DFT results

| Compound | Space group | System | Functional | Remark | Phonon-limited resistivity at 300 K [μΩ cm] | experiment |
|---|---|---|---|---|---|---|
| tetragonal palladium gold thallium selenide (Pd4AuTl2Se2) | P4/mmm, no. 123 | - | r2SCAN | - | 62.8 | - |
| monoclinic intermetallic Rb2Pd2TlBi | Pm, no. 6 | - | r2SCAN | - | 77.6 | - |
| hexagonal intermetallic LiAg | P-6m2, no. 187 | - | r2SCAN | - | 6.3 | - |
| tetragonal intermetallic Pt3In | I4/mmm, no. 139 | - | r2SCAN | - | 18.1 | - |
| tetragonal potassium cobalt arsenide (KCo2As2) | I4/mmm, no. 139 | - | PBEsol | - | 23.6 | - |
| YbCdPb | P63mc | - | r2SCAN | - | 35.8 | - |
| hexagonal strontium digallide | P6/mmm, no. 191 | - | r2SCAN | - | 27.6 | - |
| 3C-elemental silver | - | +0.75% biaxial strain in the (001) plane | PBEsol | doubtful: the k-mesh, or the interpolation on it, may be too coarse | 1.6 | unstrained Ag (fcc, Fm-3m): resistivity = 1.6 μΩ cm (293 K) |
| rhombohedral La2GeSiSe | R3m, no. 160 | - | PBEsol | - | 38.4 | - |
| cubic tantalum metal | Im-3m, no. 229 | +0.5% biaxial strain in the (001) plane | PBEsol | - | 12.7 | unstrained Ta (bcc, Im-3m): resistivity = 12.45 μΩ cm (298 K) |
| orthorhombic intermetallic TiMoCu2 | Pmmm, no. 47 | - | PBEsol | - | 23.4 | - |
| perovskite-type Rh3ScB | - | - | PBEsol | - | 24.7 | - |
| hcp titanium | - | -0.8% biaxial strain in the (0001) plane | r2SCAN | - | 43.8 | unstrained Ti (hcp, P63/mmc): resistivity = 43.5 μΩ cm (298 K) |
| hcp scandium | - | -1.5% uniaxial strain along [0001] | PBEsol | - | 38.1 | unstrained Sc (P63/mmc): resistivity = 56.2 μΩ cm (electrical conductivity) |
| gamma-TiAl | P4/mmm | +3% biaxial strain in the (001) plane | PBEsol | - | 19.7 | unstrained TiAl (phase not stated): resistivity = 48.5 μΩ cm (fused sample) |
| nickeline (nickel monoarsenide) | - | +2% biaxial strain in the (0001) plane, other dimensions held | PBEsol | - | 19.7 | unstrained NiAs (niccolite, P63/mmc): resistivity = 200 μΩ cm (natural mineral sample) |